formula  symmetry  system  functional  remark  result
LaAs2P3  #11  electron transport  HSE06 with spin–orbit coupling  -  highest power factor over relaxation time (300 K) 5.7 ×10¹⁰ W/(m K² s); highest power factor over relaxation time (600 K) 14 ×10¹⁰ W/(m K² s); highest power factor over relaxation time (900 K) 26 ×10¹⁰ W/(m K² s)
ReGaSi  P4/nmm  electrons  HSE06 with spin–orbit coupling  -  highest power factor over relaxation time (with a coefficient of at least 100 microvolt per K, 300 K) 14 ×10¹⁰ W/(m K² s)
Ba2PbUO6  #225  electron transport  HSE06 with spin–orbit coupling  The electrons are so heavy that they may hop rather than move in bands, which the calculation assumes  highest power factor over relaxation time (300 K) 0.87 ×10¹⁰ W/(m K² s); highest power factor over relaxation time (600 K) 4.1 ×10¹⁰ W/(m K² s); highest power factor over relaxation time (900 K) 9.5 ×10¹⁰ W/(m K² s)
BaWO4 (barium tungstate)  #63  valence-band holes  HSE06 with spin–orbit coupling  -  highest power factor over relaxation time (300 K) 27 ×10¹⁰ W/(m K² s); highest power factor over relaxation time (600 K) 44 ×10¹⁰ W/(m K² s); highest power factor over relaxation time (900 K) 51 ×10¹⁰ W/(m K² s)
Zr2Al4C5  #166  electron transport  r2SCAN with spin–orbit coupling  The undoped crystal's own electrons and holes change the coefficient by 10 μV/K or more up to 10²¹ per cm³ at 300 K, up to 10²¹ at 600 K and up to 10²¹ at 900 K, and the second set's often at heavier doping and lower temperature too. Those values hang on the overlap, and on giving electrons and holes the same relaxation time. r2SCAN can close a real gap. HSE06 gives these bands no gap  highest power factor over relaxation time (300 K) 0.16 ×10¹⁰ W/(m K² s); highest power factor over relaxation time (600 K) 0.60 ×10¹⁰ W/(m K² s); highest power factor over relaxation time (900 K) 1.4 ×10¹⁰ W/(m K² s)
tetragonal LaVO4  I41/amd  holes  HSE06 with spin–orbit coupling  -  highest power factor over relaxation time (300 K) 30 ×10¹⁰ W/(m K² s); highest power factor over relaxation time (600 K) 54 ×10¹⁰ W/(m K² s); highest power factor over relaxation time (900 K) 64 ×10¹⁰ W/(m K² s)
Rb3(B12H12)Br  R-3m  holes  HSE06 with spin–orbit coupling  -  highest power factor over relaxation time (300 K) 10 ×10¹⁰ W/(m K² s); highest power factor over relaxation time (600 K) 11 ×10¹⁰ W/(m K² s); highest power factor over relaxation time (900 K) 10 ×10¹⁰ W/(m K² s)
beta-cryolite (sodium hexafluoroaluminate)  #71  valence-band holes  r2SCAN with spin–orbit coupling  -  highest power factor over relaxation time (300 K) 29 ×10¹⁰ W/(m K² s); highest power factor over relaxation time (600 K) 36 ×10¹⁰ W/(m K² s); highest power factor over relaxation time (900 K) 35 ×10¹⁰ W/(m K² s)
Ba2PCl  #166  electron transport  HSE06 with spin–orbit coupling  -  highest power factor over relaxation time (300 K) 11 ×10¹⁰ W/(m K² s); highest power factor over relaxation time (600 K) 29 ×10¹⁰ W/(m K² s); highest power factor over relaxation time (900 K) 53 ×10¹⁰ W/(m K² s)
MgSnN2 (magnesium tin nitride)  #33  valence-band holes  r2SCAN with spin–orbit coupling  -  highest power factor over relaxation time (300 K) 11 ×10¹⁰ W/(m K² s); highest power factor over relaxation time (600 K) 28 ×10¹⁰ W/(m K² s); highest power factor over relaxation time (900 K) 41 ×10¹⁰ W/(m K² s)
Sr3O(CO4)  I4/mcm  holes  HSE06 with spin–orbit coupling  -  highest power factor over relaxation time (with a coefficient of at least 100 microvolt per K, 300 K) 14 ×10¹⁰ W/(m K² s)
Al7S10  #155  electron transport  HSE06 with spin–orbit coupling  -  highest power factor over relaxation time (300 K) 9.7 ×10¹⁰ W/(m K² s); highest power factor over relaxation time (600 K) 16 ×10¹⁰ W/(m K² s); highest power factor over relaxation time (900 K) 18 ×10¹⁰ W/(m K² s)
Mg2Cd3Se5  I-4m2  holes  r2SCAN with spin–orbit coupling  -  highest power factor over relaxation time (300 K) 6.0 ×10¹⁰ W/(m K² s); highest power factor over relaxation time (600 K) 17 ×10¹⁰ W/(m K² s); highest power factor over relaxation time (900 K) 34 ×10¹⁰ W/(m K² s)
BiV3O9  C2221  electrons  r2SCAN with spin–orbit coupling  The electrons are so heavy that they may hop rather than move in bands, which the calculation assumes  highest power factor over relaxation time (300 K) 4.8 ×10¹⁰ W/(m K² s); highest power factor over relaxation time (600 K) 5.0 ×10¹⁰ W/(m K² s); highest power factor over relaxation time (900 K) 4.7 ×10¹⁰ W/(m K² s)
w-BN  P63mc  holes  HSE06 with spin–orbit coupling  -  highest power factor over relaxation time (300 K) 8.4 ×10¹⁰ W/(m K² s); highest power factor over relaxation time (600 K) 24 ×10¹⁰ W/(m K² s); highest power factor over relaxation time (900 K) 49 ×10¹⁰ W/(m K² s)
La2CrO6  #15  valence-band holes  r2SCAN with spin–orbit coupling  -  highest power factor over relaxation time (300 K) 20 ×10¹⁰ W/(m K² s); highest power factor over relaxation time (600 K) 21 ×10¹⁰ W/(m K² s); highest power factor over relaxation time (900 K) 20 ×10¹⁰ W/(m K² s)
Hg2CdTe2Se  #36  valence-band holes  HSE06 with spin–orbit coupling  -  highest power factor over relaxation time (with a coefficient of at least 100 microvolt per K, 300 K) 4.4 ×10¹⁰ W/(m K² s)
ilmenite-type cadmium metastannate  -  electron transport  HSE06 with spin–orbit coupling  -  highest power factor over relaxation time (300 K) 2.0 ×10¹⁰ W/(m K² s); highest power factor over relaxation time (600 K) 5.4 ×10¹⁰ W/(m K² s); highest power factor over relaxation time (900 K) 9.8 ×10¹⁰ W/(m K² s)
Sr3(BO3)2 (strontium orthoborate)  #167  electron transport  HSE06 with spin–orbit coupling  -  highest power factor over relaxation time (300 K) 2.9 ×10¹⁰ W/(m K² s); highest power factor over relaxation time (600 K) 8.1 ×10¹⁰ W/(m K² s); highest power factor over relaxation time (900 K) 15 ×10¹⁰ W/(m K² s)
SnP2O7 (tin(IV) pyrophosphate)  #2  electron transport  HSE06 with spin–orbit coupling  -  highest power factor over relaxation time (300 K) 3.3 ×10¹⁰ W/(m K² s); highest power factor over relaxation time (600 K) 8.8 ×10¹⁰ W/(m K² s); highest power factor over relaxation time (900 K) 15 ×10¹⁰ W/(m K² s)
Cd4BeTe5  #82  valence-band holes  r2SCAN with spin–orbit coupling  -  highest power factor over relaxation time (300 K) 5.9 ×10¹⁰ W/(m K² s); highest power factor over relaxation time (600 K) 17 ×10¹⁰ W/(m K² s); highest power factor over relaxation time (900 K) 29 ×10¹⁰ W/(m K² s)
BaBAsO5  #152  valence-band holes  r2SCAN with spin–orbit coupling  -  highest power factor over relaxation time (300 K) 16 ×10¹⁰ W/(m K² s); highest power factor over relaxation time (600 K) 21 ×10¹⁰ W/(m K² s); highest power factor over relaxation time (900 K) 23 ×10¹⁰ W/(m K² s)
Ag3PSe4  #121  valence-band holes  HSE06 with spin–orbit coupling  -  highest power factor over relaxation time (300 K) 38 ×10¹⁰ W/(m K² s); highest power factor over relaxation time (600 K) 69 ×10¹⁰ W/(m K² s); highest power factor over relaxation time (900 K) 80 ×10¹⁰ W/(m K² s)
Ba(ClO4)2·3H2O  #176  electron transport  HSE06 with spin–orbit coupling  -  highest power factor over relaxation time (300 K) 3.0 ×10¹⁰ W/(m K² s); highest power factor over relaxation time (600 K) 8.2 ×10¹⁰ W/(m K² s); highest power factor over relaxation time (900 K) 15 ×10¹⁰ W/(m K² s)
MgZn2O3  #71  valence-band holes  HSE06 with spin–orbit coupling  -  highest power factor over relaxation time (300 K) 37 ×10¹⁰ W/(m K² s); highest power factor over relaxation time (600 K) 92 ×10¹⁰ W/(m K² s); highest power factor over relaxation time (900 K) 130 ×10¹⁰ W/(m K² s)
Cs2GeCl6 (cesium hexachlorogermanate)  #225  electron transport  r2SCAN with spin–orbit coupling  -  highest power factor over relaxation time (300 K) 3.1 ×10¹⁰ W/(m K² s); highest power factor over relaxation time (600 K) 8.3 ×10¹⁰ W/(m K² s); highest power factor over relaxation time (900 K) 14 ×10¹⁰ W/(m K² s)
Sr3In2P4  #58  valence-band holes  r2SCAN with spin–orbit coupling  The undoped crystal's own electrons and holes change the coefficient by 10 μV/K or more up to 10¹⁸ per cm³ at 900 K, and the second set's often at heavier doping and lower temperature too. Those values hang on the gap, and on giving electrons and holes the same relaxation time. r2SCAN usually makes a gap too narrow. HSE06 gives these bands a gap of 1.33 eV  highest power factor over relaxation time (with a coefficient of at least 100 microvolt per K, 300 K) 6.0 ×10¹⁰ W/(m K² s)
AuGeP  #5  electron transport  HSE06 with spin–orbit coupling  -  highest power factor over relaxation time (300 K) 15 ×10¹⁰ W/(m K² s); highest power factor over relaxation time (600 K) 47 ×10¹⁰ W/(m K² s); highest power factor over relaxation time (900 K) 81 ×10¹⁰ W/(m K² s)
LaTa3O9  #62  valence-band holes  r2SCAN with spin–orbit coupling  -  highest power factor over relaxation time (300 K) 6.9 ×10¹⁰ W/(m K² s); highest power factor over relaxation time (600 K) 16 ×10¹⁰ W/(m K² s); highest power factor over relaxation time (900 K) 20 ×10¹⁰ W/(m K² s)
Sr3Ti2O5F4  #139  electron transport  r2SCAN with spin–orbit coupling  -  highest power factor over relaxation time (300 K) 22 ×10¹⁰ W/(m K² s); highest power factor over relaxation time (600 K) 50 ×10¹⁰ W/(m K² s); highest power factor over relaxation time (900 K) 72 ×10¹⁰ W/(m K² s)
SrLaAgTe2S  #63  electron transport  r2SCAN with spin–orbit coupling  -  highest power factor over relaxation time (300 K) 3.5 ×10¹⁰ W/(m K² s); highest power factor over relaxation time (600 K) 9.8 ×10¹⁰ W/(m K² s); highest power factor over relaxation time (900 K) 18 ×10¹⁰ W/(m K² s)
C40 CrSi2  P6222  holes  HSE06 with spin–orbit coupling  -  highest power factor over relaxation time (300 K) 15 ×10¹⁰ W/(m K² s); highest power factor over relaxation time (600 K) 39 ×10¹⁰ W/(m K² s); highest power factor over relaxation time (900 K) 59 ×10¹⁰ W/(m K² s)